First-principles data

[r2SCAN meta-GGA] Ba2Pd4BiAs3 in P-4m2: density ρ = 8.42 g/cc